Computed values

SSn$_{7}$Te$_{6}$ (#166)
functional: DFT (PBEsol)
formation energy: -0.31 eV per atom